DFT-r2SCAN predicts that PN2H (space group P212121, no. 19) has a Fröhlich coupling constant α for electrons of 1.61, a binding energy of the electron polaron of 178 meV, an α_h of 1.80, an E_b (hole polaron) of 199 meV and a h⁺ polaron eff. mass of 2.1 m0.